{"formula": "Ti5NbAl4", "sg": "P4/mmm", "xc": "r2SCAN", "absorption of a small sphere in water (400 to 700 nm) [μm²/μm³]": 14, "absorption of a small sphere in water (700 to 1350 nm) [μm²/μm³]": 4.1}
{"formula": "SrPdZnGa", "sg": "R3m", "xc": "r2SCAN", "absorption of a small sphere in water (400 to 700 nm) [μm²/μm³]": 39, "absorption of a small sphere in water (700 to 1350 nm) [μm²/μm³]": 4.6}
{"formula": "BaPd6Ge4", "sg": "P-6m2", "xc": "r2SCAN", "absorption of a small sphere in water (400 to 700 nm) [μm²/μm³]": 19, "absorption of a small sphere in water (700 to 1350 nm) [μm²/μm³]": 6.2}
{"formula": "Ca3AgIn12", "sg": "P4/mmm", "xc": "r2SCAN", "absorption of a small sphere in water (400 to 700 nm) [μm²/μm³]": 9.3, "absorption of a small sphere in water (700 to 1350 nm) [μm²/μm³]": 1.8}
{"formula": "BaPtAu3", "sg": "P6_3/mmc", "xc": "r2SCAN", "absorption of a small sphere in water (400 to 700 nm) [μm²/μm³]": 17, "absorption of a small sphere in water (700 to 1350 nm) [μm²/μm³]": 5.7}
{"formula": "Zr2IrZn6", "sg": "P-3m1", "xc": "r2SCAN", "absorption of a small sphere in water (400 to 700 nm) [μm²/μm³]": 14, "absorption of a small sphere in water (700 to 1350 nm) [μm²/μm³]": 4.8}
{"formula": "La4BiSb2Te", "sg": "P2/m", "xc": "r²SCAN+rVV10", "absorption of a small sphere in water (400 to 700 nm) [μm²/μm³]": 11, "absorption of a small sphere in water (700 to 1350 nm) [μm²/μm³]": 3.3}
{"formula": "TiMoIr6", "sg": "P-6m2", "xc": "r2SCAN", "absorption of a small sphere in water (400 to 700 nm) [μm²/μm³]": 5.8, "absorption of a small sphere in water (700 to 1350 nm) [μm²/μm³]": 2.9}
{"formula": "HfSe", "sg": "P63/mmc", "xc": "r2SCAN", "absorption of a small sphere in water (400 to 700 nm) [μm²/μm³]": 16, "absorption of a small sphere in water (700 to 1350 nm) [μm²/μm³]": 5.7}
{"formula": "Y2Ir4ZnSn3", "sg": "P-4m2", "xc": "r2SCAN", "absorption of a small sphere in water (400 to 700 nm) [μm²/μm³]": 17, "absorption of a small sphere in water (700 to 1350 nm) [μm²/μm³]": 6.2}
{"formula": "LaRuSn2", "sg": "Cmcm", "xc": "r2SCAN", "absorption of a small sphere in water (400 to 700 nm) [μm²/μm³]": 18, "absorption of a small sphere in water (700 to 1350 nm) [μm²/μm³]": 7.9}
{"formula": "Pt4InB", "sg": "C2/c", "xc": "r2SCAN", "absorption of a small sphere in water (400 to 700 nm) [μm²/μm³]": 20, "absorption of a small sphere in water (700 to 1350 nm) [μm²/μm³]": 5.9}
{"formula": "BiCrS2", "sg": "R-3m", "xc": "r2SCAN", "absorption of a small sphere in water (400 to 700 nm) [μm²/μm³]": 15, "absorption of a small sphere in water (700 to 1350 nm) [μm²/μm³]": 10}
{"formula": "Zn13Al16", "sg": "I-43m", "xc": "r2SCAN", "absorption of a small sphere in water (400 to 700 nm) [μm²/μm³]": 2.9, "absorption of a small sphere in water (700 to 1350 nm) [μm²/μm³]": 0.88}
{"formula": "Mg16GaAl12", "sg": "I-43m", "xc": "r2SCAN", "absorption of a small sphere in water (400 to 700 nm) [μm²/μm³]": 4.9, "absorption of a small sphere in water (700 to 1350 nm) [μm²/μm³]": 1.5}
{"formula": "U2ScB6C3", "sg": "P6/mmm", "xc": "r2SCAN", "absorption of a small sphere in water (400 to 700 nm) [μm²/μm³]": 17, "absorption of a small sphere in water (700 to 1350 nm) [μm²/μm³]": 5.9}